formula & symmetry & method & formation enthalpy [eV atom⁻¹] \\
\hline
K2HfSnTe4 & P2/m & r2SCAN+rVV10 & -0.96 \\
LiLa2Ni4Ge3 & P-4m2 & r2SCAN meta-GGA & -0.60 \\